Computed values

crystal & symmetry & system & method & remark & result \\
\hline
Bi3S3Se & P21/m, #11 & conduction-band electrons & HSE06+SOC & - & Seebeck coefficient at 900 K (doping 1e+18 per cm³) -9 μV/K; Seebeck coefficient at 900 K (doping 1e+19 per cm³) -9 μV/K; Seebeck coefficient at 900 K (doping 1e+20 per cm³) -8 μV/K; Seebeck coefficient at 900 K (doping 1e+21 per cm³) -3 μV/K \\
P3Rb2 & Fmmm, #69 & p-type carriers & r²SCAN+SOC & The undoped crystal's own electrons and holes change the coefficient by 10 μV/K or more up to 10¹⁸ per cm³ at 900 K, and the second set's often at heavier doping and lower temperature too. Those values hang on the gap, and on giving electrons and holes the same relaxation time. r2SCAN usually makes a gap too narrow. HSE06 gives these bands a gap of 1.35 eV & Seebeck coefficient at 900 K (doping 1e+18 per cm³) 519 μV/K; Seebeck coefficient at 900 K (doping 1e+19 per cm³) 440 μV/K; Seebeck coefficient at 900 K (doping 1e+20 per cm³) 250 μV/K; Seebeck coefficient at 900 K (doping 1e+21 per cm³) 93 μV/K \\
Ag2Cl4Pd & Cmce, #64 & conduction-band electrons & HSE06+SOC & - & Seebeck coefficient at 900 K (doping 1e+18 per cm³) -781 μV/K; Seebeck coefficient at 900 K (doping 1e+19 per cm³) -583 μV/K; Seebeck coefficient at 900 K (doping 1e+20 per cm³) -384 μV/K; Seebeck coefficient at 900 K (doping 1e+21 per cm³) -182 μV/K \\
Sr2ZnSbN & P21/m & electrons & HSE06+SOC & - & Seebeck coefficient at 900 K (doping 1e+18 per cm³) -500 μV/K; Seebeck coefficient at 900 K (doping 1e+19 per cm³) -510 μV/K; Seebeck coefficient at 900 K (doping 1e+20 per cm³) -315 μV/K; Seebeck coefficient at 900 K (doping 1e+21 per cm³) -129 μV/K \\
GaInSe3TeZn & P1, #1 & conduction-band electrons & r²SCAN+SOC & - & Seebeck coefficient at 900 K (doping 1e+18 per cm³) -441 μV/K; Seebeck coefficient at 900 K (doping 1e+19 per cm³) -255 μV/K; Seebeck coefficient at 900 K (doping 1e+20 per cm³) -127 μV/K \\
B2GeRh5Sc2 & P4/mbm, #127 & conduction-band electrons & HSE06+SOC & - & Seebeck coefficient at 900 K (doping 1e+18 per cm³) -28 μV/K; Seebeck coefficient at 900 K (doping 1e+19 per cm³) -28 μV/K; Seebeck coefficient at 900 K (doping 1e+20 per cm³) -28 μV/K; Seebeck coefficient at 900 K (doping 1e+21 per cm³) -27 μV/K \\
rhombohedral FHoO & - & conduction-band electrons & HSE & - & Seebeck coefficient at 900 K (doping 1e+18 per cm³) -755 μV/K; Seebeck coefficient at 900 K (doping 1e+19 per cm³) -556 μV/K; Seebeck coefficient at 900 K (doping 1e+20 per cm³) -358 μV/K; Seebeck coefficient at 900 K (doping 1e+21 per cm³) -162 μV/K \\
BaF6Sn2 & C2/c, #15 & p-type carriers & r²SCAN+SOC & - & Seebeck coefficient at 900 K (doping 1e+18 per cm³) 789 μV/K; Seebeck coefficient at 900 K (doping 1e+19 per cm³) 591 μV/K; Seebeck coefficient at 900 K (doping 1e+20 per cm³) 393 μV/K; Seebeck coefficient at 900 K (doping 1e+21 per cm³) 195 μV/K \\